DFT results

Formula, Symmetry, Method, Result
cubic Ba2PdCmO6, Fm-3m, r2SCAN, electric field gradient Vzz at Ba 0.00 ×10²¹ V/m²; electric field gradient Vzz at Pd 0.00 ×10²¹ V/m²; Cm EFG Vzz 0.00 ×10²¹ V/m²; electric field gradient Vzz at O 12.0 ×10²¹ V/m²; EFG asymmetry parameter η at the O site 0.00; magnitude of e²qQ/h at the O site 7.44 MHz
monoclinic TaSrRbS4, P2_1/m, r2SCAN+rVV10, electric field gradient Vzz at Rb 1.27 ×10²¹ V/m²; EFG asymmetry parameter η at the Rb site 0.70; magnitude of e²qQ/h at the Rb site 4.11 MHz; max. NQR freq. (Rb) 2.22 MHz; electric field gradient Vzz at Sr 3.98 ×10²¹ V/m²; EFG asymmetry parameter η at the Sr site 0.47
tetragonal ordered LaAg2Ga1.5Al0.5, P-4m2, r2SCAN, electric field gradient Vzz at La 5.31 ×10²¹ V/m²; EFG asymmetry parameter η at the La site 0.30; magnitude of e²qQ/h at the La site 26.5 MHz; max. NQR freq. (La) 5.62 MHz; electric field gradient Vzz at Al -1.76 ×10²¹ V/m²; EFG asymmetry parameter η at the Al site 0.00
monoclinic Sr3As2F, C2/c, r2SCAN+rVV10, electric field gradient Vzz at F 1.79 ×10²¹ V/m²; EFG asymmetry parameter η at the F site 0.65
orthorhombic Cu2Y2Sr2O7, Ima2, r2SCAN+U, electric field gradient Vzz at Sr 1.51 ×10²¹ V/m²; EFG asymmetry parameter η at the Sr site 0.86; magnitude of e²qQ/h at the Sr site 11.2 MHz; max. NQR freq. (Sr) 1.74 MHz; electric field gradient Vzz at Cu -10.3 ×10²¹ V/m²; EFG asymmetry parameter η at the Cu site 0.01
monoclinic NbGaO4, C2/m, r2SCAN, electric field gradient Vzz at Ga 1.98 ×10²¹ V/m²; EFG asymmetry parameter η at the Ga site 0.03; magnitude of e²qQ/h at the Ga site 8.19 MHz; max. NQR freq. (Ga) 4.10 MHz; electric field gradient Vzz at Nb -3.00 ×10²¹ V/m²; EFG asymmetry parameter η at the Nb site 0.42
monoclinic InRhY4Ge4, C2/m, r2SCAN, electric field gradient Vzz at Rh 4.83 ×10²¹ V/m²; EFG asymmetry parameter η at the Rh site 0.59
monoclinic LaFe4Cm3O12, Pm, r2SCAN+U, electric field gradient Vzz at La -11.5 ×10²¹ V/m²; EFG asymmetry parameter η at the La site 0.34; magnitude of e²qQ/h at the La site 57.2 MHz; max. NQR freq. (La) 12.1 MHz
hexagonal Bi3OTe3, P6_3/m, r2SCAN+rVV10, electric field gradient Vzz at Bi -57.0 ×10²¹ V/m²; EFG asymmetry parameter η at the Bi site 0.70; magnitude of e²qQ/h at the Bi site 582 MHz; max. NQR freq. (Bi) 93.0 MHz; electric field gradient Vzz at O -9.30 ×10²¹ V/m²; EFG asymmetry parameter η at the O site 0.00
trigonal YK2Cs3F9, P-3m1, r2SCAN, electric field gradient Vzz at K -0.77 ×10²¹ V/m²; EFG asymmetry parameter η at the K site 0.00; magnitude of e²qQ/h at the K site 1.12 MHz; max. NQR freq. (K) 0.561 MHz; electric field gradient Vzz at Y -0.91 ×10²¹ V/m²; EFG asymmetry parameter η at the Y site 0.00
orthorhombic UBr2Cl, Cmcm, r2SCAN+rVV10, electric field gradient Vzz at Br -6.68 ×10²¹ V/m²; EFG asymmetry parameter η at the Br site 0.82; magnitude of e²qQ/h at the Br site 49.8 MHz; max. NQR freq. (Br) 27.5 MHz; electric field gradient Vzz at Cl -5.32 ×10²¹ V/m²; EFG asymmetry parameter η at the Cl site 0.02
Fe2PdO5, C2/c, r2SCAN+U, electric field gradient Vzz at Fe -2.36 ×10²¹ V/m²; EFG asymmetry parameter η at the Fe site 0.36